DFT results

crystal; symmetry; method; result
GaB2N2P; P3m1, No. 156; DFT (PBEsol); "conventional cell volume 58.80 Å³; number of formula units Z 1"
La3LuO6; R-3, No. 148; DFT (r2SCAN); "conventional cell volume (hexagonal axes) 1031 Å³; number of formula units Z 6"
CSi3; P-4m2, No. 115; GFN1-xTB (tight binding); "conventional cell volume (Z = 1) 64.14 Å³; volume per atom 16.04 Å³"
Y6PdTe5; C2/m, No. 12; r2SCAN+rVV10; "conventional cell volume 688.6 Å³; number of formula units Z 2"
LaYNiCu; F-43m, No. 216; PET-OMat-S (machine-learned potential); "conventional cell volume 347.6 Å³; number of atoms in the cell 16; volume per atom 21.73 Å³"
TlInS2 (thallium indium disulfide); R-3m, No. 166; DFT (r2SCAN); "conventional cell volume (hexagonal axes, Z = 3) 291.0 Å³; volume per atom 24.25 Å³"
ZrMoCN; R3m, No. 160; DFT (PBEsol); conventional cell volume (hexagonal axes, 12 atoms) 132.2 Å³
Sc2O2Se; I4/mmm, No. 139; DFT (PBE); "conventional cell volume (Z = 2) 150.7 Å³; volume per atom 15.07 Å³"
CsF2; I4/mmm; r2SCAN+SOC; "conventional cell volume 125.9 Å³; number of formula units Z 2; volume per atom 20.98 Å³"
K2BaAs4S10; P1, No. 1; r2SCAN+rVV10; "conventional cell volume 471.8 Å³; number of atoms in the cell 17; volume per atom 27.75 Å³"
Ti6Nb2VZn3; Cmmm; vdW-DF-cx; "conventional cell volume (Z = 2) 377.4 Å³; volume per atom 15.72 Å³"
Ba2Pt3Si5; Ibam, No. 72; DFT (r2SCAN); conventional cell volume (40 atoms) 782.4 Å³
ordered In0.5Ga0.5Sb; R3m, No. 160; r2SCAN+D3(BJ)-ATM; "conventional cell volume (hexagonal axes) 758.7 Å³; number of atoms in the cell 24; volume per atom 31.61 Å³"
Hf2Zr2GaSi; C2, No. 5; DFT (r2SCAN); "conventional cell volume 233.9 Å³; number of formula units Z 2; volume per atom 19.49 Å³"
NbWS4; Cm, No. 8; rev-vdW-DF2; "conventional cell volume 220.7 Å³; number of formula units Z 2; volume per atom 18.39 Å³"
Sc3GaAl2P6; C222, No. 21; DFT (r2SCAN); "conventional cell volume 492.4 Å³; number of formula units Z 2"
YZrB4; Immm, No. 71; DFT (PBEsol); "conventional cell volume 130.6 Å³; number of formula units Z 2"
CsNpCuS3; Cmcm, No. 63; DFT (PBEsol); "conventional cell volume 597.1 Å³; number of atoms in the cell 24; volume per atom 24.88 Å³"
antifluorite magnesium plumbide; -; DFT (r2SCAN); "conventional cell volume 319.1 Å³; number of formula units Z 4"
Zn3NiO4; Cm, No. 8; r2SCAN+U; conventional cell volume (Z = 2) 188.6 Å³
BaPb2; Pnma; r2SCAN+SOC; "conventional cell volume 918.5 Å³; number of atoms in the cell 24"
BiInO4; Cmmm, No. 65; r2SCAN+rVV10; "conventional cell volume 158.9 Å³; number of atoms in the cell 12; volume per atom 13.24 Å³"
SnS (tin(II) sulfide); P-6m2, No. 187; MACE-MPA-0 (machine-learned potential); "conventional cell volume 50.11 Å³; number of atoms in the cell 2; volume per atom 25.05 Å³"
hexagonal vanadium disilicide; -; DFT (r2SCAN); "conventional cell volume 112.6 Å³; number of formula units Z 3"
beta-W-type Nb3In; -; DFT (PBEsol); "conventional cell volume 145.4 Å³; number of atoms in the cell 8"
PtCu; P213, No. 198; DFT (r2SCAN); "conventional cell volume (Z = 4) 110.3 Å³; volume per atom 13.79 Å³"
Gd3Pd5RhIn3; Imm2, No. 44; hybrid DFT (HSE06); "conventional cell volume 469.4 Å³; number of atoms in the cell 24"
Be2Hg2STe3; Pmm2; DFT (r2SCAN); "conventional cell volume 209.7 Å³; number of formula units Z 1"
Ca4MgAg; P4/mmm, No. 123; r2SCAN+SOC; "conventional cell volume 197.8 Å³; number of atoms in the cell 6"
YScInN3; I4mm; PET-OMAD-S (machine-learned potential); "conventional cell volume 152.8 Å³; number of atoms in the cell 12"
Ba6TiO8; Fm-3m, No. 225; DFT (r2SCAN); "conventional cell volume 1209 Å³; number of atoms in the cell 60"
Cs2SrPb2Se4; C2/m, No. 12; MACE-MPA-0 (machine-learned potential); "conventional cell volume 701.5 Å³; number of atoms in the cell 18; volume per atom 38.97 Å³"